Simulation summary

Au2CuSn (R3m) | SG4 | unit-cell volume (hexagonal axes, Z = 3): 220.4 Å³